Computed values

1. Fm-3m LaBi(100) on P-4m2 Ga2AsP(100) [zincblende (110)]: r²SCAN+rVV10 with HSE06 band edges (remark: this method failed a lab check: a barrier's change between two metals on one substrate) electron barrier 0.939 eV, hole barrier 0.821 eV
2. P6/mmm YCu5(0001) deposited on P-4m2 InGaSb2(100) [zincblende (110)]: r²SCAN+rVV10 with HSE06 band edges (remark: this method failed a lab check: a barrier's change between two metals on one substrate) electron barrier 0.08 eV, hole barrier 0.03 eV
3. P6_3/mmc Ti(0001) deposited on Cmcm InPO4(011): r²SCAN+rVV10 with HSE06 band edges (remark: this method failed a lab check: a barrier's change between two metals on one substrate) electron barrier 0.57 eV, hole barrier 3.95 eV
4. P4/nmm Ta2Se(001) deposited on R-3m BaNiF6(11-20): r²SCAN+rVV10 with HSE06 band edges (remark: this method failed a lab check: a barrier's change between two metals on one substrate) electron barrier 0.48 eV, hole barrier 3.50 eV
5. Fm-3m TaN(100) deposited on P-3m1 BaMg2Sb2(10-11): r²SCAN+rVV10 with HSE06 band edges (remark: this method failed a lab check: a barrier's change between two metals on one substrate) electron barrier 0.04 eV, hole barrier 1.12 eV
6. VSi2 contact on GaN(0001): r²SCAN with HSE06 band edges (remark: this method failed its lab check) electron barrier 1.28 eV, hole barrier 1.87 eV
7. amorphous Sc0.8Hf0.2O0.97N0.42 on 4H-SiC: r²SCAN with hybrid band edges (remark: a learned potential made the glass; this method failed a lab check: barrier for electrons) electron barrier 0.0250 eV
8. Fm-3m Pt(100) deposited on P4/nbm BaAl2Te4(100): r²SCAN+rVV10 with HSE06 band edges (remark: this method failed a lab check: a barrier's change between two metals on one substrate) electron barrier 0.987 eV, hole barrier 1.03 eV
9. α-FeSi2 contact on Si(001), with Ge segregation: r²SCAN with HSE06 band edges (remark: this method failed its lab check) electron barrier 0.70 eV, hole barrier 0.41 eV
10. Pm-3m Sc3InN(100) deposited on P-42_1m BaS3(001): r²SCAN+rVV10 with HSE06 band edges (remark: this method failed a lab check: a barrier's change between two metals on one substrate) electron barrier 1.61 eV, hole barrier 0.841 eV
11. BaSi contact on O-terminated diamond(001): r²SCAN with HSE06 band edges (remark: this method failed its lab check) electron barrier 3.74 eV, hole barrier 1.56 eV
12. Im-3m Fe(110) deposited on Pbcm PbO(100): r²SCAN+rVV10 with HSE06 band edges (remark: this method failed a lab check: a barrier's change between two metals on one substrate) electron barrier 0.75 eV, hole barrier 2.15 eV
13. P6/mmm TaB2(10-11) deposited on P2_1/c As2S3(010): r²SCAN+rVV10 with HSE06 band edges (remark: this method failed a lab check: a barrier's change between two metals on one substrate) electron barrier 1.30 eV, hole barrier 1.40 eV
14. Sn in place of Si at the interface of NiSi(010) on Si(001), 1.69×10¹⁴ per cm²: HSE06 hybrid DFT (remark: an idealized interface; the same calculation in r2SCAN failed its lab check) electron barrier 0.64 eV, hole barrier 0.51 eV
15. Fm-3m TiC(100) deposited on P2_1 HfZrO4(001) [ferroelectric hafnia (100)]: r²SCAN+rVV10 with HSE06 band edges (remark: this method failed a lab check: a barrier's change between two metals on one substrate) electron barrier 2.59 eV, hole barrier 3.13 eV
16. P6_3/mmc Lu(10-10) deposited on P4_2/nmc ZrO2(001), lattice match 2: r²SCAN+rVV10 with HSE06 band edges (remark: this method failed a lab check: a barrier's change between two metals on one substrate) electron barrier 1.07 eV, hole barrier 4.62 eV